Computed values

Crystal & Symmetry & Theory & Volume of the unit cell (Z = 2) [Å³] \\
\hline
Cs2SnBr4Cl2 & I4/mmm & DFT-LDA & 553.2 \\